First-principles data

hexagonal PF5 in P63/mmc
functional: r²SCAN+D4
position of the strongest Raman peak above 50 cm⁻¹: 805 cm⁻¹
Raman efficiency of the most intense line above 50 cm⁻¹: 29.0 10⁻⁹ per cm and steradian
Raman efficiency summed over all non-longitudinal modes above 50 cm⁻¹: 52.1 10⁻⁹ per cm and steradian
integrated intensity of the dominant Raman line normalised to the sum over all lines above 50 cm⁻¹ (LO lines excluded): 56 %
highest zone-centre vibrational wavenumber excluding the longitudinal-optical (LO) shift: 1001 cm⁻¹

hexagonal ZnKAs in P63/mmc
functional: PBEsol
position of the strongest Raman peak above 50 cm⁻¹: 243 cm⁻¹
highest zone-centre vibrational wavenumber excluding the longitudinal-optical (LO) shift: 243 cm⁻¹